Computed values

formula	symmetry	functional	number of electrons in occupied 3d states per Ti atom	centroid of the occupied Ti 3d PDOS (EF = 0) [eV]	number of electrons in occupied 4d states per Nb atom	centroid of the occupied Nb 4d PDOS (EF = 0) [eV]	number of electrons in occupied 5d states per Ir atom	centroid of the occupied Ir 5d PDOS (EF = 0) [eV]
TiNb2Ir	Ama2	DFT-r2SCAN	2.8	-1.60	4.3	-2.20	7.8	-3.39